Formula, Space group, Theory, Remark, Result
trigonal Cl6 La1 Mg1 Rb1, P-31c, r²SCAN+rVV10, -, conventional cell volume (18 atoms) 571.9 Å³
tetragonal F2 Fe1, I4/mmm, HISS, -, volume of the conventional unit cell 64.97 Å³; number of formula units Z 2
orthorhombic Ge2 Se1 Sn2 Te3, Cmmm, PET-OMAD-S (machine-learned potential), -, volume of the unit cell (16 atoms) 435.7 Å³
tetragonal Hf3 N7 Si1 Zr3, I4mm, DFT-PBE, -, cell volume 325.6 Å³; number of formula units Z 2
face-centered cubic Pt, -, GFN1-xTB (tight binding), -, unit cell volume (4 atoms) 69.14 Å³
cubic Al1 N1 Y3, Pm-3m, DFT-PBEsol, -, unit-cell volume 105.2 Å³; number of atoms in the cell 5
LaSc5Rh4, P4/mmm, DFT (r2SCAN), -, cell volume V (Z = 1) 191.9 Å³; volume per atom 19.19 Å³
hexagonal C1 Ta1, P-62m, optB86b-vdW, -, volume of the conventional unit cell (6 atoms) 72.76 Å³; volume per atom 12.13 Å³
hexagonal In1 S1, P6_3/mmc, r²SCAN+D3(BJ), -, cell volume (8 atoms) 211.6 Å³
cubic Mg1 Ni1 Sc1 Zn1, F-43m, SOGGA, -, unit-cell volume (Z = 4) 250.8 Å³
orthorhombic Cu2 Ni1 Pd7, Amm2, DFT (r2SCAN), doubtful, unit-cell volume (Z = 2) 278.2 Å³; volume per atom 13.91 Å³
trigonal Ge2 Sc2 Te5, P-3m1, rVV10, -, unit cell volume (Z = 1) 267.8 Å³; volume per atom 29.76 Å³